Within r2SCAN, Ca4PtIn intermetallic [C2/c] is found to have a colour parameter L* of 82, a redness (a*) of -1, a CIELAB b* of 5 and a colour coordinate C* (CIELAB) of 6.

Nb14MoRh intermetallic [P4/mmm] was studied in r2SCAN, where its interband ε2 at 3 eV equals 18 and its interband ε2 at 5 eV equals 17.

the titanium vanadium sulfide Ti3VS6 [P-31c] was studied in r2SCAN, where its ratio of bulk to shear moduli (K/G) equals 1.28, its vl equals 6.54 km/s, its transverse wave speed cT equals 4.05 km/s, its average sound velocity equals 4.46 km/s, its Debye temperature equals 510 K and its minimum lattice contribution to the thermal conductivity equals 1.2 W m-1 K-1.

Within r2SCAN+rVV10, Sn2Se3S [Pm] (at 600 K) is found to have a median vg (heat carriers, highest-κ direction) of 2.2 km/s and a τ_median of heat carriers along the axis of largest κ of 5.3 ps.

Within r2SCAN+rVV10, C3H8ClNO4 [P21/c] is found to have a mh at 3° to [001] of 5.3 mₑ and a hole effective mass along b of 8.4 mₑ.

Within r2SCAN+rVV10 shifted to the HSE06 gap, Tl2BiAsTe4 [P2/m] is found to have a calculated absorption onset relative to the band gap of 0.49 eV, a photon energy hν at the 10 per micron onset of direct absorption of 1.23 eV, a linear absorption coefficient (direct transitions, 589 nm) of 120 per μm and an ideal solar cell efficiency η (thickness L = 0.5 μm, direct absorption) of 4.6 %.

Zr5ReOs4 [R-3m] was studied in PBEsol, where its B0 equals 223 GPa.

AgHfO(PO4) [C2/c] (T/K = 300) was studied in r2SCAN, where its median mean free path of heat-carrying phonons equals 2.3 nm, its median group velocity vg of the heat carriers equals 2.0 km/s and its median heat-carrier lifetime equals 0.90 ps.

Within r2SCAN+U, CrSbO4 (chromium antimonate) [I-4m2] is found to have a distance to the convex hull of 104 meV per atom, a D_calc of 5.45 g/cm^3 and a spin-orbit-corrected formation energy per atom of -1.885 eV/atom.

Within r2SCAN with HSE06 band edges, YAu on Cd2SeTe(001) (remark: this method failed its lab check) is found to have a Schottky barrier height for electrons of -0.33 eV and a Schottky barrier height for holes of 1.43 eV.

PuRuSb [P-62m] was studied in r2SCAN, where its closest Ru–Sb contact distance equals 2.77 Å and its closest Pu–Ru contact distance equals 3.01 Å.

Within r2SCAN with HSE06 band edges, a germanium vacancy in CaIrO3-type magnesium metagermanate (remark: further charges may be stable) is found to have a spectral width of the emission at T = 300 K (e⁻ capture, initial q = -3) of 0.77 eV.

the lanthanum scandium magnesium germanide LaScMgGe2 [I-4m2] was studied in r2SCAN, where its interband ε2 at 3 eV equals 11 and its interband ε2 at 5 eV equals 9.0.

A silver vacancy in silver bismuth indium sulfide AgBi2InS5 [Cmc21] (growth conditions most conducive to defect formation) was studied in r2SCAN with HSE06 band edges, where its ΔEf(q = +1) with the Fermi energy at the VBM equals 0.69 eV and its ΔEf(q = -1) with the Fermi energy at the VBM equals 1.18 eV.

LiFe(PO4)(OH) (lithium iron phosphate hydroxide) [P-1] was studied in r2SCAN+U, where its net spin moment equals 0.00 μB per atom.

Within r2SCAN, the lanthanum gold carbide La3AuC [C2/m] is found to have a density of states at the Fermi level of 0.53 per eV per atom.

In on Hf's site next to Zr on Hf's site in monoclinic HfO2 [P21/c] was studied in r2SCAN, where its lowest energy found at a separation of 4.54 Å relative to the nearest-neighbor pair (charge state -1) equals 0.01 eV.

Pd7Pt6Cu19 [P4/mmm] was studied in r2SCAN, where its V/N equals 13.0 Å^3/atom.

Ta5Nb4Rh2 [C2/m] was studied in r2SCAN, where its rigidity modulus equals 70.3 GPa, its E equals 190 GPa, its Poisson's ratio σ equals 0.35, its D_calc equals 13 g/cm^3, its bulk modulus −V(∂P/∂V) equals 211 GPa and its elastic anisotropy index Aᵁ equals 0.09.

Fe3Ru intermetallic [Pmmn] was studied in r2SCAN, where its density of states at the Fermi level equals 0.96 per eV per atom.

Within r2SCAN+DMFT at 600 K with a fixed double counting, paramagnetic, with an assumed rate for phonons, ErFe6Sn4Ge2 [P6/mmm] is found to have a ρ_DMFT(600 K) of 152 μΩ·cm.

Within PBEsol, In3PSb2 [P3m1] is found to have a V/N of 31.4 Å^3/atom.

Within r2SCAN+rVV10, the (001) surface plane of copper tantalum sulfide CuTaS3 [Pnma] is found to have a surface energy per unit area of 0.33 J/m^2.

the lithium scandium plutonium sulfide Li3Sc2PuS6 [C2/m] was studied in r2SCAN shifted to the HSE06 gap, where its calculated absorption onset relative to the band gap equals 0.20 eV, its photon energy hν at the 10 per micron onset of direct absorption equals 3.05 eV, its linear absorption coefficient (direct transitions, 589 nm) equals 0.00 per μm and its ideal solar cell efficiency η (thickness L = 0.5 μm, direct absorption) equals 14.0 %.